* BaAu$_{12}$Al$_{6}$ (No. 166): DFT (r2SCAN) color coordinate L* 90, a* (CIELAB colour) -1, b* coordinate in CIELAB colour space 5, C* (CIELAB color) 5
* SbF$_{5}$ (No. 15): r2SCAN+rVV10 effective mass m$_{n}$* for electrons 3° away from [101] 0.74 m_0, m$_{e}$* along b 0.93 m_0, effective mass m$_{n}$* for electrons 21° away from the a axis 0.94 m_0
* InGa$_{7}$As$_{8}$ (No. 216): DFT (r2SCAN) (∂E$_{g}$/∂T)_V at 300 K -0.21 meV/K, fixed-lattice el-ph contribution to ΔE$_{g}$(ZPR) -30 meV, vibrational correction to the static bandgap at 300 K without lattice expansion -78 meV
* KCa$_{7}$GaSn$_{6}$Te$_{7}$O$_{42}$ (No. 1): r2SCAN+U, scaled to measurement Mn²⁺ emission energy (r2SCAN+U) 1.79 eV
* DyAgCu$_{4}$ (No. 216), -2% isotropic strain within the (111) plane: PBEsol+SOC (remark: doubtful) DOS within ~0.2 eV of E$_{F}$ 1.460 states/eV per atom
* MgHg$_{2}$Zn$_{3}$Te$_{6}$ (No. 156): DFT (r2SCAN) (remark: doubtful) lattice thermal conductivity parallel to c (300 K) 1.138 W m-1 K-1
* CaLaAl$_{3}$O$_{7}$ (No. 4): DFT (r2SCAN) Pugh's ratio B/G 2.13, longitudinal speed of sound 7.02 km/s, shear sound velocity 3.77 km/s, mean sound velocity v$_{m}$ 4.21 km/s, Θ$_{D}$ 532 K, minimum lattice thermal conductivity 1.5 W m-1 K-1
* Ca$_{6}$SnO$_{8}$ (No. 225), $\mathrm{V_{Ca}}$ defect: r2SCAN with HSE06 band edges (remark: further charges may be stable) double acceptor level (2-/-) above E$_{v}$ 1.79 eV, double acceptor level (2-/-) below E$_{c}$ 3.12 eV
* Zr$_{5}$Si$_{2}$Bi (No. 140): DFT (r2SCAN) DOS(E$_{F}$) (with SOC) 0.77 per eV per atom
* ScPd$_{2}$Ga$_{2}$ (No. 164): hybrid DFT (HSE06) lowest optical phonon frequency at Γ (imaginary shown as negative) 101.2 cm^-1
* NdIr2Si2 (I4/mmm): DFT (r2SCAN) unscreened Drude plasma frequency ħω_p 4.40 eV, minimum Drude plasma frequency over polarization directions 3.74 eV, lowest plasmon energy ħω_pl 17.09 eV, α$_{s}$ (opaque sample) 48 %, luminous transmittance of a 10 nm thick film 33 %, width of the energy range where the principal components of Re ε differ in sign 0.00 eV
* Al5P3Se3 (Pmm2), electrons: HSE06 + spin-orbit coupling thermoelectric power (TEP) at 300 K with doping of 1e+18 per cubic centimetre -388 uV/K, thermoelectric power (TEP) at 300 K with doping of 1e+19 per cubic centimetre -206 uV/K, thermoelectric power (TEP) at 300 K with doping of 1e+20 per cubic centimetre -86 uV/K, thermoelectric power (TEP) at 300 K with doping of 1e+21 per cubic centimetre -28 uV/K
* Fd$\bar{3}$m Ti$_{2}$C (110) on top of Fm$\bar{3}$m Cs$_{2}$ZrCl$_{6}$ (110): r2SCAN+rVV10 shortest nearest-neighbour distance across the interface 2.13 Å
* K$_{2}$NaInI$_{4}$ (No. 10), uniaxial strain ε = -0.75% along [010]: DFT (r2SCAN) strain energy 0.090 meV/atom, uniaxial normal stress (compression negative) -0.094 GPa
* P4/mmm FeNi (001)/Amm2 KNbO$_{3}$ (100): r2SCAN+rVV10 with HSE06 band edges (remark: this method failed a lab check: a barrier's change between two metals on one substrate) n-type Schottky barrier height 0.0241 eV, p-type Schottky barrier height 3.27 eV
* K2NiPd3F12 (P1): r2SCAN+U E above hull 59 meV/atom, calculated density 3.77 g/cc
* MgAs4 (P41212), O on As's site, site 8b at 0.02 0.9 0.13, in the growth that favours it most: r2SCAN with HSE06 band edges formation energy ΔE$_{f}$ with the Fermi level at the center of the bandgap 3.15 eV
* Sr$_{3}$P$_{2}$(10$\bar{1}$0) surface (No. 164), 13.2 Å thick layer: DFT (PBEsol) mean nearest-neighbour distance 2.977 Å, slab thickness d between the centres of the outermost atoms 11.67 Å, shortest interatomic contact 2.929 Å
* Hf$_{4}$SbAs$_{2}$P (No. 187): DFT (r2SCAN) plasma frequency 2.62 eV, root-mean-square Fermi velocity 4.76 ×10⁵ m/s, λ × ρ$_{0}$ 38.0 ×10⁻¹⁶ Ω m², minimum plasma energy ħω_p 1.96 eV, ħω_p (max) 2.90 eV, ρλ along the most favorable axis 31.5 ×10⁻¹⁶ Ω m²
* Sc2Cr4Si3C3 (C2/c): DFT (r2SCAN) Sc 3d PDOS at E$_{F}$ (states/eV/Sc atom) 0.26, Cr 3d PDOS at E$_{F}$ (states/eV/Cr atom) 0.43, Si 3p PDOS at E$_{F}$ (states/eV/Si atom) 0.086, C 2p PDOS at E$_{F}$ (states/eV/C atom) 0.062
* Ba$_{2}$SrAs$_{4}$ (No. 43), $\mathrm{Si_{As}}$ defect, Wyckoff site 16b, x = 0.08, y = 0, z = 0.01, growth conditions minimizing the defect formation energy: r2SCAN+rVV10 with HSE06 band edges E$_{f}$(q = +1, E$_{F}$ = E$_{VBM}$) 1.34 eV, E$_{f}$(q = 0, E$_{F}$ = E$_{VBM}$) 1.63 eV, E$_{f}$(q = -1, E$_{F}$ = E$_{VBM}$) 2.38 eV
* SrFe$_{2}$Al$_{3}$ (No. 63): DFT (r2SCAN) ΔH$_{f}$ -0.21 eV per atom
* BaPtGe$_{2}$ (No. 63): DFT (r2SCAN) average Ba Bader charge 1.27 e, average Pt Bader charge -1.09 e, average Ge Bader charge -0.09 e
* SrAgSi$_{2}$ (No. 63): DFT (r2SCAN) (remark: metallic, and in good metals electrons carry most of the heat) Pugh's ratio B/G 1.45, longitudinal speed of sound 5.21 km/s, shear sound velocity 3.12 km/s, mean sound velocity v$_{m}$ 3.46 km/s, Θ$_{D}$ 372 K, minimum lattice thermal conductivity 0.83 W m-1 K-1